r2SCAN+U gives the (10-10) surface of Ba2CrNbO6 (P63/mmc) (terminated by 2 O over a half layer of Ba2Cr4O2 and 4 O) a surface formation energy of 1.28 J/m2.

the RPA on formation and cohesion (on r2SCAN's orbitals) gives antiperovskite Mn3CuN (Pm-3m) a RPA cohesive energy of 3.29 eV atom⁻¹.

r2SCAN+rVV10 shifted to the HSE06 gap gives Cs2Ag2ZrTe4 (C222) a calculated excess of the optical onset over the energy gap of 0.54 eV, an E_onset (direct absorption, α = 10/μm) of 2.80 eV, an absorption coefficient at 589 nm from direct transitions of 0.00 per μm and an ideal solar cell efficiency for a 0.5 μm thick absorber with direct absorption only of 10.4 %.

r2SCAN+rVV10 with HSE06 band edges predicts that substitutional Tm on the Cu site in P-copper(I) tetrathiomolybdate (remark: further charges may be stable; 4f levels left out) has a charge-state transition level (2+/+) referenced to the VBM of 0.65 eV, a charge-state transition level (2+/+) under the CBM of 1.17 eV, a charge-state transition level (+/0) referenced to the VBM of 1.46 eV and a charge-state transition level (+/0) under the CBM of 0.37 eV.

MACE-MPA-0 (machine-learned potential) predicts that Nb4MnCrB4 (P4/m) has an incompressibility of 293 GPa.

r2SCAN + spin-orbit coupling gives C6H3Cl2OTl (P21/c) a valence-band spin splitting of 0.00 meV, a k-linear spin-splitting coefficient of the valence band of 0.00 eV Å, a conduction-band spin splitting of 0.00 meV and a CB spin-splitting coefficient α of 0.00 eV Å.

GGA-PBEsol predicts that InAu2Bi (Pm) has a density of states within about 0.2 eV of the Fermi energy of 0.393 states/eV per atom and an avg. Fermi velocity v_F of 9.369 10⁵ m/s.

r²SCAN gives Zr7N8 (Cmcm) a cell volume per atom of 12.2 Å³/atom.

HSE predicts that In on Ga's site next to Si on As's site in zinc-blende GaAs (F-43m) (remark: In_Ga–Si_As(0) may not be converged) has a pairing energy (E_F at the VBM, positive means attraction) of 0.03 eV and a pairing energy (neutral pair from neutral constituents, positive means attraction) of 0.03 eV.

r²SCAN predicts that the (11-20) surface of Sr3IrO6 (R-3) (ending in SrO (out of SrO2) over SrO2, 2 O, 2 Ir, 2 O, SrO2, SrO2 and 2 Sr, from the bulk band edges) has a valence band maximum below the vacuum level of 4.25 eV.

r²SCAN predicts that Ca6SnGe2 (Immm) has an enthalpy of formation of -0.64 eV atom⁻¹.

r2SCAN+U gives Ti2O3F (Pnnm) an elastic tensor component C44 of 109 GPa, an elastic tensor component C55 of 98.3 GPa and an elastic tensor component C66 of 216 GPa.

HSE gives a vacancy of Hf next to interstitial H in HfZrO4 (Pc) (an ordered alloy) a charge-state transition level (-/3-) referenced to the VBM of 1.65 eV and a charge-state transition level (-/3-) under the CBM of 3.93 eV.

r2SCAN+rVV10 gives BaO-terminated BaZrO3(001) covered by Au(001) (remark: this method failed a lab check: a work of adhesion's change between two substrates) an ideal work of separation (W_sep) of 0.90 J/m2, a min(W_sep, 2γ_metal) of 0.90 J/m2 and an equilibrium contact angle of 111 degrees.

HSE06 + spin-orbit coupling predicts that In4S3 (Pnnm) has an intrinsic a-axis conductivity normalised by the relaxation time τ at 600 K of 0.00017 ×10¹⁸ per Ω m s, an intrinsic a-axis conductivity normalised by the relaxation time τ at 900 K of 0.0090 ×10¹⁸ per Ω m s, a b-axis electrical conductivity per relaxation time σ/τ of the undoped material at 600 K of 0.00022 ×10¹⁸ per Ω m s, a b-axis electrical conductivity per relaxation time σ/τ of the undoped material at 900 K of 0.012 ×10¹⁸ per Ω m s, a relaxation-time-normalized electrical conductivity of the undoped crystal parallel to the c axis at 600 K of 0.00012 ×10¹⁸ per Ω m s and a relaxation-time-normalized electrical conductivity of the undoped crystal parallel to the c axis at 900 K of 0.0072 ×10¹⁸ per Ω m s.

r²SCAN gives Sr2CeO4 (Pbam) (at a temperature of 300 K) an intragrain lattice thermal conductivity along a for a grain size of 100 nm of 3.5 W/mK, a κ_L ∥ b (within one 100 nm grain) of 3.4 W/mK and a grain-interior phonon thermal conductivity parallel to c at 100 nm grain size of 5.6 W/mK.